Computed values

Q: What does DFT-r2SCAN give for SrAg(SeO3)2 (C2/c)?
A: The isochoric heat capacity (50 K) is 55 J/(mol K), the isochoric heat capacity (100 K) is 109 J/(mol K), the isochoric heat capacity (200 K) is 166 J/(mol K), the isochoric heat capacity (298 K) is 197 J/(mol K), the isochoric heat capacity (600 K) is 232 J/(mol K) and the isochoric heat capacity (1000 K) is 243 J/(mol K).

Q: What does DFT-r2SCAN give for ilmenite-type calcium metastannate (CaSnO3)?
A: The vibrational entropy (50 K) is 4.5 J/(mol K), the vibrational entropy (100 K) is 20.5 J/(mol K), the vibrational entropy (200 K) is 59.5 J/(mol K), the vibrational entropy (298 K) is 94.5 J/(mol K), the vibrational entropy (600 K) is 170.5 J/(mol K) and the vibrational entropy (1000 K) is 231.5 J/(mol K).
In experiments on CaSnO3 (Pnma), the standard entropy is 83.7 J/(mol K) (298 K).

Task: estimate the PBEsol+DMFT result for Zr2PdCu (P4/mmm) (uniaxially strained by -1% along [110]).
Answer: electronic heat capacity coefficient γ 11.464 mJ/(mol K²)

Task: estimate the r2SCAN+rVV10 result for RbTbSe2 (R-3m).
Answer: vibrational entropy (50 K) 25.6 J/(mol K), vibrational entropy (100 K) 70.4 J/(mol K), vibrational entropy (200 K) 131.6 J/(mol K), vibrational entropy (298 K) 169.6 J/(mol K), vibrational entropy (600 K) 238.4 J/(mol K) and vibrational entropy (1000 K) 289.2 J/(mol K)

Task: estimate the DFT-r2SCAN result for Ca2Pd4GeSi3 (P-4m2).
Answer: energy above hull 51 meV/atom, cohesive energy 4.59 eV/atom, states at Fermi level 0.43 per eV per atom, unenhanced Sommerfeld coefficient 10.2 mJ/(mol K²) and density 6.19 g/cm³

Task: estimate the DFT-r2SCAN result for Ti3Nb3B4 (Amm2).
Answer: energy above hull 25 meV/atom, cohesive energy 6.51 eV/atom, states at Fermi level 0.76 per eV per atom, unenhanced Sommerfeld coefficient 18.0 mJ/(mol K²) and density 6.36 g/cm³

Q: What does DFT-r2SCAN give for NbMnCo2 (P4/mmm)?
A: The energy above hull is 64 meV/atom, the cohesive energy is 4.94 eV/atom, the states at Fermi level is 0.47 per eV per atom, the unenhanced Sommerfeld coefficient is 4.44 mJ/(mol K²) and the density is 8.31 g/cm³.

Task: estimate the DFT-r2SCAN result for YCoSi3 (I4mm).
Answer: energy above hull 7 meV/atom, cohesive energy 5.19 eV/atom, states at Fermi level 0.28 per eV per atom, unenhanced Sommerfeld coefficient 3.30 mJ/(mol K²) and density 4.98 g/cm³

Task: estimate the DFT-r2SCAN result for La2Ir3AuAs4 (P-4m2).
Answer: energy above hull 88 meV/atom, cohesive energy 5.24 eV/atom, states at Fermi level 0.48 per eV per atom, unenhanced Sommerfeld coefficient 11.4 mJ/(mol K²), density 11.57 g/cm³ and formation energy with spin-orbit coupling -0.823 eV/atom

Task: estimate the r2SCAN, harmonic result for Ni3RhAl4 (P4/mmm).
Answer: ratio of the lowest phonon gap's upper edge to its lower (1 if there is no gap) by r2SCAN 1.21, zero-point energy by r2SCAN 44.2 meV per atom and vibrational entropy at 298 K by r2SCAN 200.8 J/(mol K)

Task: estimate the DFT-r2SCAN result for zinc-blende beryllium monoxide (BeO).
Answer: isochoric heat capacity (50 K) 0.2 J/(mol K), isochoric heat capacity (100 K) 2.6 J/(mol K), isochoric heat capacity (200 K) 13.6 J/(mol K), isochoric heat capacity (298 K) 24.8 J/(mol K), isochoric heat capacity (600 K) 40.8 J/(mol K) and isochoric heat capacity (1000 K) 46.4 J/(mol K)
As measured, BeO (P63mc) has a heat capacity of 25.4 J/(mol K) (298.15 K).

Task: estimate the DFT-r2SCAN result for SrNiIn (C2/m).
Answer: energy above hull 44 meV/atom, cohesive energy 3.28 eV/atom, states at Fermi level 0.53 per eV per atom, unenhanced Sommerfeld coefficient 3.72 mJ/(mol K²) and density 5.80 g/cm³

Q: What does DFT-r2SCAN give for popovite (Cu5O2(AsO4)2)?
A: The isochoric heat capacity (50 K) is 61 J/(mol K), the isochoric heat capacity (100 K) is 146 J/(mol K), the isochoric heat capacity (200 K) is 260 J/(mol K), the isochoric heat capacity (298 K) is 321 J/(mol K), the isochoric heat capacity (600 K) is 389 J/(mol K) and the isochoric heat capacity (1000 K) is 411 J/(mol K).

Q: What does DFT-r2SCAN give for potassium lanthanum tetraphosphate (KLaP4O12) (P21)?
A: The vibrational entropy (50 K) is 31 J/(mol K), the vibrational entropy (100 K) is 97 J/(mol K), the vibrational entropy (200 K) is 223 J/(mol K), the vibrational entropy (298 K) is 326 J/(mol K), the vibrational entropy (600 K) is 563 J/(mol K) and the vibrational entropy (1000 K) is 770 J/(mol K).

Q: What does PBEsol+DMFT give for V3GeN2 (P63/mmc)?
A: The electronic heat capacity coefficient γ is 20.868 mJ/(mol K²).

Task: estimate the DFT-r2SCAN result for Sr6In2O (Fm-3m).
Answer: energy above hull 53 meV/atom, cohesive energy 2.96 eV/atom, states at Fermi level 0.70 per eV per atom, unenhanced Sommerfeld coefficient 14.76 mJ/(mol K²) and density 4.24 g/cm³